First-principles data

| crystal | space group | case | method | neptunium isomer shift referenced to NpAl2 [mm/s] |
|---|---|---|---|---|
| Tl3U2NpS6 | C2/m | 237Np Mössbauer spectrum | r2SCAN+rVV10 | 22 |